| Crystal | Symmetry | Functional | N(E) within ~0.4 eV of E$_F$ [states/eV per atom] |
|---|---|---|---|
| cubic Cr$_2$Ru | Fd$\bar{3}$m | revTPSS | 0.818 |